Computed values

When RbPtF3 [Pm-3m] is calculated with r²SCAN, the net moment per formula unit is 0.00 μB.
When Pb4MnO5 [#11] is calculated with r²SCAN+U, the net moment per formula unit is 0.00 μB.
When layered LiVO2 [#166] is calculated with BLYP (remark: in its own antiferromagnetic order), the net moment is 0.00 μB/formula unit.
When Y2TiN2 [#164] is calculated with r²SCAN, the total magnetic moment per formula unit is 0.00 Bohr magnetons.
When Mn2Rh3Sb [#164] is calculated with HSEsol, the total spin moment per formula unit is 10.08 μB.
When Ca8GaAl2 [#12] is calculated with r²SCAN, the total magnetic moment per formula unit is 0.82 Bohr magnetons.
When PrHg [Pm-3m] is calculated with GGA-PBE (remark: 4f moments left out), the magnetic moment is 0.43 μB/formula unit.
We ran r²SCAN on WMoZn2C [P3m1] and found that its total spin moment is 0.00 μB/formula unit.
We ran r²SCAN on WMoC [#29] and found that its net magnetic moment is 0.00 μB/formula unit.
When Cu2HgSiSeS3 [Cm] is calculated with r²SCANh, the total spin moment is 0.00 μB per formula unit.
We ran LDA (VWN) on L21 HfCo2Ga (remark: other calculations of this phase find no net moment) and found that its magnetic moment per formula unit is 0.83 μB.
When Fe3GeO6 [Cm] is calculated with r²SCAN+U, the magnetic moment per formula unit is 4.0 μB.
When Ru2OsAl6 [#21] is calculated with HSE, the total magnetic moment is 0.00 μB per formula unit.
When SrCaMoTe4 [#67] is calculated with r²SCAN, the magnetic moment is 0.00 μB per formula unit.
When BaSm2CoO5 [#71] is calculated with HSE (remark: 4f moments left out), the magnetic moment per formula unit is 0.00 μB.
We ran BLYP on Co6NiAgCu4 [#8] (remark: another spin order may be lower) and found that its total spin moment is 10.36 μB per formula unit.
We ran r²SCAN on Cu7RuV8O32 [#12] (remark: the magnetic order is undecided) and found that its magnetic moment is 5.00 μB per formula unit.
When Mg3MoB8 [#191] is calculated with r²SCAN, the magnetic moment per formula unit is 0.00 μB.
When Sr2ZnO3 [Cmc21] is calculated with HSE, the net moment is 0.00 μB/formula unit.
When Mg2Cd3In6 [#12] is calculated with MS2, the total spin moment per formula unit is 0.00 μB.
We ran r²SCANh on Ca7Ag16MgSe16 [P-3m1] and found that its total magnetic moment is 0.00 μB/formula unit.
We ran HSE06+D3 on Hg3TeSe2 [#9] and found that its magnetic moment is 0.00 μB per formula unit.
When Na2LiAlF6 [Fm-3m] is calculated with r²SCAN, the net moment is 0.00 μB/formula unit.
We ran r²SCAN+rVV10 on Tl2CdZrSe4 [#121] and found that its total magnetic moment per formula unit is 0.00 Bohr magnetons.
We ran r²SCAN on Fe2AlB2 [#55] and found that its net magnetic moment is 2.99 μB/formula unit.
When BeGaSiP3 [#16] is calculated with r²SCAN+rVV10, the magnetic moment is 0.00 μB/formula unit.
We ran r²SCAN+rVV10 on EuMg3(BF4)8 [#12] (remark: the magnetic order is undecided) and found that its net magnetic moment is 7.00 μB per formula unit.
We ran LDA on HfTiTa2O8 [#21] (remark: another spin order may be lower) and found that its total spin moment per formula unit is 1.22 μB.
We ran r²SCAN+rVV10 on Tl(IO3)(SeO4) [P1] and found that its net moment per formula unit is 0.00 μB.
When LaCdPO [P4/nmm] is calculated with r²SCAN, the magnetic moment per formula unit is 0.00 μB.
When Ac2CoRhO6 [R-3] is calculated with r²SCAN+U (remark: the magnetic order is undecided), the magnetic moment per formula unit is 4.0 μB.
When Fe3Ni2 [#12] is calculated with r²SCAN, the total magnetic moment per formula unit is 9.78 μB.